Computed values

orthorhombic Ag₃Sn(001)/SnSe(100) (Pnma) by r2SCAN+rVV10 (remark: this method failed a lab check: work of separation) => work of separation 0.68 J/m²
fcc Au(100)/C49 ZrSi₂(010) by r2SCAN+rVV10 => work of separation 2.94 J/m², shortest distance across 2.42 Å, contact potential 0.911 eV
cubic Li₂Te(111)/orthorhombic SrSi₆N₈(010) by r2SCAN+rVV10 => work of separation 0.760 J/m², shortest distance across 1.89 Å, interface dipole -2.75 eV
orthorhombic MoO₃(100)/cubic LaAlO₃(110) by r2SCAN+rVV10 => work of separation 0.405 J/m², shortest distance across 2.68 Å, interface dipole 0.403 eV